Calculations on FePd7 (I4/mmm) with DFT (r2SCAN) yield a ρ of 11.34 g/cm³, a ΔE vs. competing phases of 5 meV/atom, a cohesive energy (E_coh) of 4.28 eV/atom and a density of states at the Fermi level of 0.73 per eV per atom.
Calculations on O at the N position (site 4 of 7) in Sc4Al3N7 (Cm, no. 8) (site fraction 1/21) with DFT (PBEsol) (remark: doubtful) yield a substitution energy of -2.8 eV.
Calculations on LuBiO4 (C2/c) with DFT (PBEsol) yield a ΔEf of -2.1 eV/atom.
With DFT (r2SCAN), we obtain for Ru9Zn7Sb8 (Fm-3m, no. 225) a nearest-neighbour bond length d(Ru–Zn) of 2.55 Å and a nearest-neighbour bond length d(Ru–Sb) of 2.61 Å.
Calculations on RbTbTe2(10-14) surface (R-3m, no. 166) with DFT (r2SCAN) (remark: 4f levels left out) yield a surface ionisation energy of 4.6 eV.
Calculations on FeCrTe4 (P2/m) with r²SCAN+rVV10 yield a cell volume per atom of 26 Å³ per atom.
Calculations on B5NPSb3 (Cm, no. 8) with DFT (PBEsol) yield a ΔEf of 0.3 eV/atom.
With r²SCAN+rVV10, we obtain for AgPtH2Cl8 (C2/m, no. 12) a nearest-neighbour bond length d(H–Cl) of 1.32 Å, a nearest-neighbour bond length d(Pt–Cl) of 2.33 Å and a nearest-neighbour bond length d(Ag–Cl) of 2.48 Å.
With DFT (r2SCAN), we obtain for Mo2FeNi3 (P63/mmc, no. 194) an average Bader charge of Mo of 0.50 e, an average Bader charge of Fe of 0.20 e and an average Bader charge of Ni of -0.40 e.
With DFT (r2SCAN), we obtain for Sc3FePd12 (P4/mmm) a cell volume per atom of 15 Å³ per atom.
Calculations on La6P5F(1 3 1) surface (C2/m, no. 12) (terminated by La6P5F over La6P5F) with r²SCAN+rVV10 yield a workfunction of 2.8 eV.
With DFT (r2SCAN), we obtain for KSb4F13(1 0 0) surface (I-4, no. 82) (terminated by F over Sb, F, F, F, F and F) a surface energy of 0.2 J m⁻².